BeSnP2 [I-42d] / PET-OMAD-S (machine-learned potential) / G_Hill 44.09 GPa / Hill-averaged Young's modulus 110.8 GPa / second-order elastic constant C11 116.2 GPa / second-order elastic constant C12 56.24 GPa / second-order elastic constant C13 54.85 GPa / second-order elastic constant C33 119.2 GPa